At the r2SCAN level, Sr2Bi2O3Se2 (C2) shows a ρ of 6.59 g/cm^3, an energy above the convex hull of competing phases of 39 meV atom⁻¹ and a cohesion energy of 4.21 eV per atom.
At the r2SCAN level, ZrMnNi₂Sb₂ (#122) shows a ρ of 7.64 g/cm^3, an energy above the convex hull of competing phases of -21 meV atom⁻¹ and a cohesion energy of 4.48 eV per atom.
According to r2SCAN, V₃Mo₃P₂ (#23) has a ρ of 7.64 g/cm^3, an energy above the convex hull of competing phases of 52 meV atom⁻¹, a cohesion energy of 5.25 eV per atom and a density of states at the Fermi energy of 0.43 per eV per atom.
At the PBEsol level, double perovskite Ba₂ZnMoO₆ shows a ρ of 6.736 g/cm^3, a mean nearest-neighbour distance of 2.127 angstrom, a unit cell dimension a of 8.065 angstrom and a Mo-site bond length averaged over the 6 nearest neighbours of 1.922 angstrom. As measured, it has a = 8.103 Å.
At the r2SCAN level, TaSi₂P₂ (#160) shows a ρ of 5.17 g/cm^3, a cohesion energy of 5.11 eV per atom and a density of states at the Fermi energy of 0.217 per eV per atom.
At the PBE level, CrPd₇C (#107) shows a ρ of 10.35 g/cm^3, an energy above the convex hull of competing phases of 110 meV atom⁻¹, a cohesion energy of 4.15 eV per atom and a density of states at the Fermi energy of 0.77 per eV per atom.
According to r2SCAN, InO(OH) (#36) has a ρ of 5.46 g/cm^3, an energy above the convex hull of competing phases of 20 meV atom⁻¹ and a cohesion energy of 4.16 eV per atom. In the lab, InO(OH) (Pmn21) shows a density of 6.25 g/cm³ (X-ray density).
At the PBEsol level, zinc-blende BeS shows a ρ of 2.405 g/cm^3, a mean nearest-neighbour distance of 2.096 angstrom, a unit cell dimension a of 4.841 angstrom and a S-site bond length averaged over the 4 nearest neighbours of 2.096 angstrom. As measured, BeS (F-43m) has a density of 2.36 g/cm³ (cubic, 298 K) and a = 4.86 Å (sphalerite, powder).
According to PBE, RbLi₂SrH₅ (#123) has a ρ of 2.53 g/cm^3, an energy above the convex hull of competing phases of 49 meV atom⁻¹ and a cohesion energy of 2.25 eV per atom.
According to r2SCAN, Hg₂I₃Br (#160) has a ρ of 4.35 g/cm^3, an energy above the convex hull of competing phases of 30 meV atom⁻¹ and a cohesion energy of 1.39 eV per atom.
According to PBE, KZnAs (#129) has a ρ of 3.96 g/cm^3, a cohesion energy of 2.09 eV per atom and a density of states at the Fermi energy of 0.03 per eV per atom.
According to r²SCAN+rVV10, GeAsTe (P-3m1) has a ρ of 5.93 g/cm^3, an energy above the convex hull of competing phases of 22 meV atom⁻¹, a cohesion energy of 3.24 eV per atom and a density of states at the Fermi energy of 0.05 per eV per atom.
At the r2SCAN level, BaSiB2O6 (P32) shows a ρ of 4.39 g/cm^3 and a cohesion energy of 6.51 eV per atom.
According to r2SCAN, SrCdGeS₄ (#82) has a ρ of 3.85 g/cm^3 and a cohesion energy of 3.79 eV per atom. As measured, SrCdGeS4 (orthorhombic, Ama2) has a density of 3.908 g/cm³ (X-ray density).
At the r2SCAN level, CsRbZnO₂ (#12) shows a ρ of 5.09 g/cm^3 and a cohesion energy of 3.12 eV per atom.
At the r2SCAN level, Ca2TiO4 (I4/mmm) shows a ρ of 3.69 g/cm^3, an energy above the convex hull of competing phases of 44 meV atom⁻¹ and a cohesion energy of 6.22 eV per atom.
According to r2SCAN, Tl₃BiAs₂ (#156) has a ρ of 9.29 g/cm^3, an energy above the convex hull of competing phases of 46 meV atom⁻¹, a cohesion energy of 2.36 eV per atom and a density of states at the Fermi energy of 0.45 per eV per atom.
At the r2SCAN level, Li₃Mn₂As₂ (#99) shows a ρ of 4.24 g/cm^3, a cohesion energy of 2.99 eV per atom and a density of states at the Fermi energy of 0.05 per eV per atom.
According to PBE, Sc4B5C11 (Pm) has a ρ of 3.38 g/cm^3, an energy above the convex hull of competing phases of 57 meV atom⁻¹, a cohesion energy of 7.05 eV per atom and a density of states at the Fermi energy of 0.16 per eV per atom.
At the r2SCAN level, KMgAlF6 (Imma) shows a ρ of 2.78 g/cm^3, an energy above the convex hull of competing phases of 10 meV atom⁻¹ and a cohesion energy of 4.98 eV per atom.
At the r2SCAN level, Ba₃SiO (#221) shows a ρ of 4.90 g/cm^3, an energy above the convex hull of competing phases of 37 meV atom⁻¹, a cohesion energy of 4.09 eV per atom and a density of states at the Fermi energy of 0.02 per eV per atom.
According to r2SCAN, Pt2ZnBi2 (Immm) has a ρ of 13.83 g/cm^3, an energy above the convex hull of competing phases of 189 meV atom⁻¹, a cohesion energy of 3.71 eV per atom and a density of states at the Fermi energy of 0.50 per eV per atom.
According to r²SCAN+rVV10, LiRaF₃ (#166) has a ρ of 7.23 g/cm^3, an energy above the convex hull of competing phases of 8 meV atom⁻¹ and a cohesion energy of 4.98 eV per atom.
At the r²SCAN+rVV10 level, Cu₂Te (#225) shows a ρ of 7.51 g/cm^3 and a cohesion energy of 3.48 eV per atom. In experiments on Cu2Te (hexagonal, P6/mmm), the density is 7.27 g/cm³. In experiments on Cu2Te (phase not stated), the cohesive energy is 3.18 eV per atom (heats of formation).
At the rev-vdW-DF2 level, InGe2Br4F3 (P-6m2) shows a ρ of 4.10 g/cm^3 and a density of states at the Fermi energy of 0.201 per eV per atom.
At the r²SCAN+U level, Cd2V2O7 (P-31m) shows a ρ of 3.99 g/cm^3.
At the r²SCAN+U level, FeScSi₂O₇ (#5) shows a ρ of 3.67 g/cm^3 and an energy above the convex hull of competing phases of 26 meV atom⁻¹.
At the r2SCAN level, SrSiF₆ (#166) shows a ρ of 4.10 g/cm^3, an energy above the convex hull of competing phases of -106 meV atom⁻¹ and a cohesion energy of 5.28 eV per atom.
At the r²SCAN+U level, Rb₂Fe₄O₇ (#162) shows a ρ of 5.04 g/cm^3 and an energy above the convex hull of competing phases of 21 meV atom⁻¹.
At the r2SCAN level, TiTaRu₂ (#225) shows a ρ of 11.87 g/cm^3, a cohesion energy of 6.92 eV per atom and a density of states at the Fermi energy of 0.783 per eV per atom.
At the r2SCAN level, PO₂ (#8) shows a ρ of 2.72 g/cm^3, an energy above the convex hull of competing phases of 37 meV atom⁻¹ and a cohesion energy of 4.96 eV per atom. As measured, PO2 (phase not stated) has a density of 2.54 g/cm³ (294 K, orthorhombic).
At the r2SCAN level, Cs₂VOCl₅ (#107) shows a ρ of 3.20 g/cm^3, an energy above the convex hull of competing phases of -20 meV atom⁻¹ and a cohesion energy of 3.68 eV per atom.